Simulation summary

[r2SCAN0] Pd₇Zn₆PbF₄₂ [P1] (remark: the magnetic order is undecided): magnetic moment = 2.00 μB per formula unit